Computed values

According to r²SCAN+rVV10, SrMg2Sb2 in P-3m1 has a molar heat capacity at constant volume at 50 K of 45.0 J/(mol K), a molar heat capacity at constant volume at 100 K of 85.5 J/(mol K), a molar heat capacity at constant volume at 200 K of 111.5 J/(mol K), a molar heat capacity at constant volume at 298 K of 118.5 J/(mol K), a molar heat capacity at constant volume at 600 K of 123.0 J/(mol K) and a molar heat capacity at constant volume at 1000 K of 124.0 J/(mol K).
At the r2SCAN meta-GGA level, CuScS2 in No. 62 shows a molar heat capacity at constant volume at 50 K of 22.8 J/(mol K), a molar heat capacity at constant volume at 100 K of 52.8 J/(mol K), a molar heat capacity at constant volume at 200 K of 81.6 J/(mol K), a molar heat capacity at constant volume at 298 K of 90.8 J/(mol K), a molar heat capacity at constant volume at 600 K of 97.6 J/(mol K) and a molar heat capacity at constant volume at 1000 K of 98.8 J/(mol K).
At the r²SCAN+rVV10 level, Cs3Cu2Br5 in No. 62 shows a molar heat capacity at constant volume at 50 K of 165 J/(mol K), a molar heat capacity at constant volume at 100 K of 216 J/(mol K), a molar heat capacity at constant volume at 200 K of 239 J/(mol K), a molar heat capacity at constant volume at 298 K of 245 J/(mol K), a molar heat capacity at constant volume at 600 K of 248 J/(mol K) and a molar heat capacity at constant volume at 1000 K of 249 J/(mol K).
According to r²SCAN+U, V2O3F in Imma has a molar heat capacity at constant volume at 50 K of 7.8 J/(mol K), a molar heat capacity at constant volume at 100 K of 35.4 J/(mol K), a molar heat capacity at constant volume at 200 K of 85.2 J/(mol K), a molar heat capacity at constant volume at 298 K of 112.2 J/(mol K), a molar heat capacity at constant volume at 600 K of 138.6 J/(mol K) and a molar heat capacity at constant volume at 1000 K of 145.2 J/(mol K).
At the r2SCAN meta-GGA level, Sc3Ni4Si4 in No. 71 shows a molar heat capacity at constant volume at 50 K of 32 J/(mol K), a molar heat capacity at constant volume at 100 K of 117 J/(mol K), a molar heat capacity at constant volume at 200 K of 209 J/(mol K), a molar heat capacity at constant volume at 298 K of 241 J/(mol K), a molar heat capacity at constant volume at 600 K of 265 J/(mol K) and a molar heat capacity at constant volume at 1000 K of 271 J/(mol K).
At the r²SCAN+rVV10 level, ordered Sn0.75Ge0.25Te in No. 160 shows a molar heat capacity at constant volume at 50 K of 30.8 J/(mol K), a molar heat capacity at constant volume at 100 K of 43.6 J/(mol K), a molar heat capacity at constant volume at 200 K of 48.2 J/(mol K), a molar heat capacity at constant volume at 298 K of 49.0 J/(mol K), a molar heat capacity at constant volume at 600 K of 49.6 J/(mol K) and a molar heat capacity at constant volume at 1000 K of 49.8 J/(mol K).
At the r2SCAN meta-GGA level, AgPO3 in No. 14 shows a molar heat capacity at constant volume at 50 K of 28.0 J/(mol K), a molar heat capacity at constant volume at 100 K of 47.0 J/(mol K), a molar heat capacity at constant volume at 200 K of 70.5 J/(mol K), a molar heat capacity at constant volume at 298 K of 85.5 J/(mol K), a molar heat capacity at constant volume at 600 K of 109.0 J/(mol K) and a molar heat capacity at constant volume at 1000 K of 118.0 J/(mol K).
According to r²SCAN+rVV10, C6H4CdN4S2 in P21/m has a molar heat capacity at constant volume at 50 K of 66 J/(mol K), a molar heat capacity at constant volume at 100 K of 122 J/(mol K), a molar heat capacity at constant volume at 200 K of 177 J/(mol K), a molar heat capacity at constant volume at 298 K of 218 J/(mol K), a molar heat capacity at constant volume at 600 K of 303 J/(mol K) and a molar heat capacity at constant volume at 1000 K of 355 J/(mol K).
At the r2SCAN meta-GGA level, Na8TiAs4 in Fd-3m shows a molar heat capacity at constant volume at 50 K of 107 J/(mol K), a molar heat capacity at constant volume at 100 K of 222 J/(mol K), a molar heat capacity at constant volume at 200 K of 291 J/(mol K), a molar heat capacity at constant volume at 298 K of 308 J/(mol K), a molar heat capacity at constant volume at 600 K of 320 J/(mol K) and a molar heat capacity at constant volume at 1000 K of 322 J/(mol K).
According to r2SCAN meta-GGA, Zn2NBr in No. 33 has a molar heat capacity at constant volume at 50 K of 36.8 J/(mol K), a molar heat capacity at constant volume at 100 K of 58.4 J/(mol K), a molar heat capacity at constant volume at 200 K of 74.8 J/(mol K), a molar heat capacity at constant volume at 298 K of 84.0 J/(mol K), a molar heat capacity at constant volume at 600 K of 94.8 J/(mol K) and a molar heat capacity at constant volume at 1000 K of 98.0 J/(mol K).
At the r2SCAN meta-GGA level, Cu2InGaSe4 in I-4 shows a molar heat capacity at constant volume at 50 K of 72.8 J/(mol K), a molar heat capacity at constant volume at 100 K of 137.6 J/(mol K), a molar heat capacity at constant volume at 200 K of 180.0 J/(mol K), a molar heat capacity at constant volume at 298 K of 190.4 J/(mol K), a molar heat capacity at constant volume at 600 K of 196.8 J/(mol K) and a molar heat capacity at constant volume at 1000 K of 198.4 J/(mol K).
At the r2SCAN meta-GGA level, Cu2F5 in No. 15 shows a molar heat capacity at constant volume at 50 K of 21.0 J/(mol K), a molar heat capacity at constant volume at 100 K of 66.5 J/(mol K), a molar heat capacity at constant volume at 200 K of 123.2 J/(mol K), a molar heat capacity at constant volume at 298 K of 147.0 J/(mol K), a molar heat capacity at constant volume at 600 K of 166.6 J/(mol K) and a molar heat capacity at constant volume at 1000 K of 171.5 J/(mol K).
At the r²SCAN+rVV10 level, SrSnSe3 in No. 62 shows a molar heat capacity at constant volume at 50 K of 52.0 J/(mol K), a molar heat capacity at constant volume at 100 K of 94.5 J/(mol K), a molar heat capacity at constant volume at 200 K of 116.0 J/(mol K), a molar heat capacity at constant volume at 298 K of 120.5 J/(mol K), a molar heat capacity at constant volume at 600 K of 123.5 J/(mol K) and a molar heat capacity at constant volume at 1000 K of 124.5 J/(mol K).
According to r²SCAN+U, GeV2O6 in P-1 has a molar heat capacity at constant volume at 50 K of 11.7 J/(mol K), a molar heat capacity at constant volume at 100 K of 46.8 J/(mol K), a molar heat capacity at constant volume at 200 K of 117.0 J/(mol K), a molar heat capacity at constant volume at 298 K of 159.3 J/(mol K), a molar heat capacity at constant volume at 600 K of 203.4 J/(mol K) and a molar heat capacity at constant volume at 1000 K of 216.9 J/(mol K).
According to r2SCAN meta-GGA, Fe6Ge2Si in No. 189 has a molar heat capacity at constant volume at 50 K of 41.4 J/(mol K), a molar heat capacity at constant volume at 100 K of 115.2 J/(mol K), a molar heat capacity at constant volume at 200 K of 180.9 J/(mol K), a molar heat capacity at constant volume at 298 K of 202.5 J/(mol K), a molar heat capacity at constant volume at 600 K of 218.7 J/(mol K) and a molar heat capacity at constant volume at 1000 K of 222.3 J/(mol K).
At the r²SCAN+rVV10 level, YAuTe2 in No. 160 shows a molar heat capacity at constant volume at 50 K of 53.6 J/(mol K), a molar heat capacity at constant volume at 100 K of 81.6 J/(mol K), a molar heat capacity at constant volume at 200 K of 94.4 J/(mol K), a molar heat capacity at constant volume at 298 K of 97.2 J/(mol K), a molar heat capacity at constant volume at 600 K of 99.2 J/(mol K) and a molar heat capacity at constant volume at 1000 K of 99.6 J/(mol K).
At the r²SCAN+U+rVV10 level, Fe(N2H5)2(SO4)2 in P-1 shows a molar heat capacity at constant volume at 50 K of 50 J/(mol K), a molar heat capacity at constant volume at 100 K of 123 J/(mol K), a molar heat capacity at constant volume at 200 K of 217 J/(mol K), a molar heat capacity at constant volume at 298 K of 282 J/(mol K), a molar heat capacity at constant volume at 600 K of 410 J/(mol K) and a molar heat capacity at constant volume at 1000 K of 495 J/(mol K).
At the r²SCAN+U level, brownmillerite (Ca2FeAlO5) shows a molar heat capacity at constant volume at 50 K of 19.8 J/(mol K), a molar heat capacity at constant volume at 100 K of 68.4 J/(mol K), a molar heat capacity at constant volume at 200 K of 136.8 J/(mol K), a molar heat capacity at constant volume at 298 K of 171.9 J/(mol K), a molar heat capacity at constant volume at 600 K of 207.9 J/(mol K) and a molar heat capacity at constant volume at 1000 K of 217.8 J/(mol K).
According to r²SCAN+U, BaCaMn2O5 in No. 123 has a molar heat capacity at constant volume at 50 K of 22.5 J/(mol K), a molar heat capacity at constant volume at 100 K of 74.7 J/(mol K), a molar heat capacity at constant volume at 200 K of 148.5 J/(mol K), a molar heat capacity at constant volume at 298 K of 181.8 J/(mol K), a molar heat capacity at constant volume at 600 K of 211.5 J/(mol K) and a molar heat capacity at constant volume at 1000 K of 219.6 J/(mol K).
At the r²SCAN+rVV10 level, CaZn2Sb2 in No. 164 shows a molar heat capacity at constant volume at 50 K of 53.0 J/(mol K), a molar heat capacity at constant volume at 100 K of 94.5 J/(mol K), a molar heat capacity at constant volume at 200 K of 115.5 J/(mol K), a molar heat capacity at constant volume at 298 K of 120.5 J/(mol K), a molar heat capacity at constant volume at 600 K of 123.5 J/(mol K) and a molar heat capacity at constant volume at 1000 K of 124.5 J/(mol K).
At the r2SCAN meta-GGA level, Sr2Ca(BO3)2 in No. 12 shows a molar heat capacity at constant volume at 50 K of 34 J/(mol K), a molar heat capacity at constant volume at 100 K of 94 J/(mol K), a molar heat capacity at constant volume at 200 K of 156 J/(mol K), a molar heat capacity at constant volume at 298 K of 189 J/(mol K), a molar heat capacity at constant volume at 600 K of 239 J/(mol K) and a molar heat capacity at constant volume at 1000 K of 260 J/(mol K).
According to r2SCAN meta-GGA, FeCo4Al5 in No. 123 has a molar heat capacity at constant volume at 50 K of 17 J/(mol K), a molar heat capacity at constant volume at 100 K of 86 J/(mol K), a molar heat capacity at constant volume at 200 K of 179 J/(mol K), a molar heat capacity at constant volume at 298 K of 213 J/(mol K), a molar heat capacity at constant volume at 600 K of 240 J/(mol K) and a molar heat capacity at constant volume at 1000 K of 246 J/(mol K).
According to r²SCAN+rVV10, In2SeS2 in No. 109 has a molar heat capacity at constant volume at 50 K of 45.0 J/(mol K), a molar heat capacity at constant volume at 100 K of 75.5 J/(mol K), a molar heat capacity at constant volume at 200 K of 106.0 J/(mol K), a molar heat capacity at constant volume at 298 K of 115.5 J/(mol K), a molar heat capacity at constant volume at 600 K of 122.0 J/(mol K) and a molar heat capacity at constant volume at 1000 K of 124.0 J/(mol K).
At the r²SCAN+U level, Rb2MnF5 in No. 123 shows a molar heat capacity at constant volume at 50 K of 64.0 J/(mol K), a molar heat capacity at constant volume at 100 K of 111.2 J/(mol K), a molar heat capacity at constant volume at 200 K of 156.8 J/(mol K), a molar heat capacity at constant volume at 298 K of 176.0 J/(mol K), a molar heat capacity at constant volume at 600 K of 192.8 J/(mol K) and a molar heat capacity at constant volume at 1000 K of 196.8 J/(mol K).